{"compound": "beta-AlNaO₂", "method": "DFT-r2SCAN", "largest longitudinal e [C/m²]": 0.85, "largest longitudinal d [pC/N]": 9.4, "largest shear d [pC/N]": 14.3, "size of hydrostatic d [pC/N]": 1.8, "largest longitudinal g [mV m/N]": 142, "largest thickness coupling k2 [%]": 8.4}